Computed values

Co<sub>2</sub>FeScC in P4/mmm, #123 by DFT-r2SCAN → absorption cross section per particle volume (C<sub>abs</sub>/V) for a small sphere immersed in water, 400 to 700 nm 12 μm²/μm³, absorption cross section per particle volume (C<sub>abs</sub>/V) for a small sphere immersed in water, 700 to 1350 nm 5.0 μm²/μm³
OsFeNa<sub>2</sub>O<sub>6</sub> in C2/m, #12 by r2SCAN+U → μ<sub>0M</sub> 0.43 T, spin polarization at the Fermi level -100 %
HfPtPd2 in P4/mmm by vdW-DF2 → C<sub>13</sub> 109.7 GPa, C<sub>33</sub> 215.4 GPa, C<sub>44</sub> 69.39 GPa, ν (Hill average) 0.322, longitudinal sound speed in the polycrystalline material 4.119 km s⁻¹, S-wave velocity of the polycrystalline material 2.111 km s⁻¹
AgCd2FeTe4 in I-42m by DFT-HSE06 → calculated direct gap E<sub>g</sub>^dir 1.14 eV
ilmenite-type CuVO3 in R-3 by DFT-HSE06 → optical permittivity ε<sub>opt</sub> 11.6, RI 3.40, birefringence δ 0.530, below-gap reflectance 0.298, electronic dipole polarizability 9.17 Å³ per formula unit
Na<sub>14</sub>Se<sub>3</sub>P<sub>4</sub>O<sub>16</sub> in P1, #1 by DFT-r2SCAN → calculated density 3.04 g cm⁻³, cohesive energy per atom 4.34 eV/atom
Ni<sub>2</sub>Pt in I4<sub>1</sub>/amd, #141 by PBEsol+SOC → magnetic moment per atom 0.5 μB/atom
In<sub>2</sub>Cu<sub>2</sub>PtIrTi<sub>2</sub> in P-4m2, #115 by DFT-r2SCAN → Ti 3d contribution to N(E<sub>F</sub>) in states per eV per Ti atom 1.51, Ir 5d contribution to N(E<sub>F</sub>) in states per eV per Ir atom 0.38, Pt 5d contribution to N(E<sub>F</sub>) in states per eV per Pt atom 0.16, Cu 3d contribution to N(E<sub>F</sub>) in states per eV per Cu atom 0.26, In 5s contribution to N(E<sub>F</sub>) in states per eV per In atom 0.020, In 5p contribution to N(E<sub>F</sub>) in states per eV per In atom 0.34
CoLaSi in P4/nmm, #129 by rev-vdW-DF2 (remark: the magnetic order is undecided) → magnetic moment per atom 0.0 μB/atom
rhombohedral Al<sub>2</sub>O<sub>3</sub>(0001) grown on AlAs(111)A by r2SCAN+rVV10 → ideal work of separation (W<sub>sep</sub>) 1.43 J m-2, shortest distance across the interface 1.88 Å, interface dipole -1.51 eV
Ta<sub>2</sub>Ba<sub>2</sub>S<sub>7</sub> in C2/m, #12 by r2SCAN + spin-orbit coupling → VB spin splitting 0.00 meV, k-linear spin-splitting coefficient of the valence band 0.00 eV Å, magnitude of the conduction-band spin splitting 0.00 meV, linear spin-splitting coefficient of the conduction band 0.00 eV Å
VNbB in I4/mmm, #139 by DFT-r2SCAN → niobium electric field gradient (V<sub>zz</sub>) -3.92 ×10²¹ V/m², quadrupole asymmetry parameter for niobium 0.00, absolute value of eQV_zz/h at the niobium nucleus 30.3 MHz, maximum niobium nuclear quadrupole resonance (NQR) frequency 5.05 MHz, vanadium electric field gradient (V<sub>zz</sub>) -3.04 ×10²¹ V/m², quadrupole asymmetry parameter for vanadium 0.66